Computed values

At the r2SCAN with HSE06 band edges level, S vacancy in Cu2HgSnSe3S (space group Cm) (in the growth that favours it most) (remark: further charges may be stable) shows a formation energy with Fermi level at valence band top (charge 0) of 0.98 eV.
According to r2SCAN+rVV10 with HSE06 band edges, F on Te's site in AgZnGaTe3 (space group Cm) (site 2a at 0.5 0 0.73, in the growth that favours it most) has a formation energy with Fermi level at valence band top (charge +1) of 1.42 eV, a formation energy with Fermi level at valence band top (charge 0) of 2.23 eV and a formation energy with Fermi level at valence band top (charge -1) of 2.36 eV.
At the r2SCAN+rVV10 with HSE06 band edges level, a Sn self-interstitial in 2H-S₂Sn (in the growth environment that most promotes this defect) (remark: further charges may be stable) shows a formation energy with Fermi level at valence band top (charge +4) of -4.16 eV, a formation energy with Fermi level at valence band top (charge +3) of -3.13 eV, a formation energy with Fermi level at valence band top (charge +2) of -2.05 eV and a formation energy with Fermi level at valence band top (charge 0) of 1.85 eV.
At the r2SCAN with HSE06 band edges level, F on O's site in BiAsO4 (space group P21/c) (site 4e at 0.16 0.5 0.24, in the growth that favours it most) shows a formation energy with Fermi level at valence band top (charge +1) of -1.81 eV, a formation energy with Fermi level at valence band top (charge 0) of 1.49 eV and a formation energy with Fermi level at valence band top (charge -1) of 3.58 eV.
According to r2SCAN with HSE06 band edges, a vanadium-for-As substitution in Al₂As₂Ga₂O₉ (space group Pbam) (in the growth environment that most promotes this defect) has a formation energy with Fermi level at valence band top (charge 0) of 2.05 eV, a formation energy with Fermi level at valence band top (charge -1) of 5.75 eV and a formation energy with Fermi level at valence band top (charge -3) of 14.57 eV.
According to r2SCAN+rVV10 with HSE06 band edges, a Sn-on-Cu antisite in AlCuSe₄Sn (space group I-4) (in the growth environment that most promotes this defect) (remark: further charges may be stable) has a formation energy with Fermi level at valence band top (charge +3) of 0.26 eV, a formation energy with Fermi level at valence band top (charge +2) of 0.47 eV, a formation energy with Fermi level at valence band top (charge +1) of 0.88 eV and a formation energy with Fermi level at valence band top (charge 0) of 2.44 eV.
At the r2SCAN+rVV10 with HSE06 band edges level, an O-for-Cl substitution in Cl₂NbSe₂ (space group P-1) (most favourable growth environment for this defect, position 2i, (x, y, z) = (0.16, 0.99, 0.78)) shows a formation energy with Fermi level at valence band top (charge 0) of 1.42 eV and a formation energy with Fermi level at valence band top (charge -1) of 2.71 eV.
According to r2SCAN with HSE06 band edges, a Mg-for-Cu substitution in AgCuS (space group Pnma) (in the growth environment that most promotes this defect) (remark: further charges may be stable) has a formation energy with Fermi level at valence band top (charge +1) of 0.94 eV and a formation energy with Fermi level at valence band top (charge -1) of 3.08 eV.
At the r2SCAN with HSE06 band edges level, a Si-for-Ga substitution in beta-Ga₂O₃ (most favourable growth environment for this defect, position 4i, (x, y, z) = (0.09, 0, 0.29)) shows a formation energy with Fermi level at valence band top (charge +1) of -3.25 eV and a formation energy with Fermi level at valence band top (charge 0) of 0.90 eV.
According to r2SCAN with HSE06 band edges, a C-for-P substitution in Al₂InP₃ (space group Cc) (4a site at x = 0.11, y = 0.42, z = 0.37, growth conditions giving the lowest defect formation energy) has a formation energy with Fermi level at valence band top (charge +1) of 3.17 eV, a formation energy with Fermi level at valence band top (charge 0) of 2.77 eV and a formation energy with Fermi level at valence band top (charge -1) of 2.83 eV.
At the r2SCAN+rVV10 with HSE06 band edges level, an Y-for-Ba substitution in AgBaLaSSe₂ (space group Cmcm) (in the growth environment that most promotes this defect) (remark: further charges may be stable) shows a formation energy with Fermi level at valence band top (charge +1) of 0.42 eV.
At the r2SCAN with HSE06 band edges level, an Y-site vacancy in O₃ScY (space group Ibca) (8d site (0.25, 0.03, 0), growth conditions most favorable to the defect) (remark: further charges may be stable) shows a formation energy with Fermi level at valence band top (charge +2) of 3.27 eV, a formation energy with Fermi level at valence band top (charge +1) of 4.23 eV, a formation energy with Fermi level at valence band top (charge 0) of 5.23 eV, a formation energy with Fermi level at valence band top (charge -1) of 6.92 eV, a formation energy with Fermi level at valence band top (charge -2) of 8.60 eV and a formation energy with Fermi level at valence band top (charge -3) of 10.56 eV.
At the r2SCAN with HSE06 band edges level, a C-on-Si antisite in 10H-CSi (space group P3m1) (Wyckoff 1c, x = 2/3, y = 1/3, z = 0.9, under growth conditions that most favour this defect) shows a formation energy with Fermi level at valence band top (charge 0) of 3.35 eV.
At the r2SCAN with HSE06 band edges level, La on Ca's site in Ca2Sb2O7 (space group Imma) (site 4c at 0.25 0.25 0.25, in the growth that favours it most) shows a formation energy with Fermi level at valence band top (charge +1) of -3.16 eV, a formation energy with Fermi level at valence band top (charge 0) of 0.61 eV and a formation energy with Fermi level at valence band top (charge -1) of 4.98 eV.
At the r2SCAN+rVV10 with HSE06 band edges level, H vacancy in C4H5AgN2 (space group P21/c) (site 4e at 0.16 0.48 0.11, in equilibrium with the phases into which the crystal would decompose) shows a formation energy with Fermi level at valence band top (charge +1) of 0.66 eV, a formation energy with Fermi level at valence band top (charge 0) of 1.18 eV and a formation energy with Fermi level at valence band top (charge -1) of 4.45 eV.
At the r2SCAN with HSE06 band edges level, N on S's site in Ag4P2S7 (space group C2/c) (site 4e at 0 -0.0 0.25, in the growth that favours it most) shows a formation energy with Fermi level at valence band top (charge 0) of 1.83 eV and a formation energy with Fermi level at valence band top (charge -1) of 1.98 eV.